DFT results

ScAlSi in P-62m by r2SCAN => mean Bader basin volume V_Bader of Sc 11.6 Å^3, mean Bader basin volume V_Bader of Al 10.4 Å^3, mean Bader basin volume V_Bader of Si 29.2 Å^3
NaBeVO4 in I-4 by HSE06 => theoretical bandgap 5.28 eV
Ni3Ge2 in Pmma by r2SCAN => ρ (I ∥ a) at 300 K 26 μΩ-cm, electrical resistivity along the b axis at 300 K 16 μΩ-cm, c-axis resistivity at 300 K 47 μΩ-cm
Dy2O5Se2Ti2 in I4/mmm by r2SCAN shifted to the HSE06 gap => refractive index perpendicular to the c axis at 589 nm 2.70, real part of the refractive index for E ∥ c at 589 nm 3.03